DFT results

Rb<sub>2</sub>AuH<sub>5</sub> in No. 107, +2.4% biaxial strain in the (001) plane; DFT (PBEsol) (remark: without LO-TO splitting); ω<sub>max</sub>(Γ): 2029 cm^-1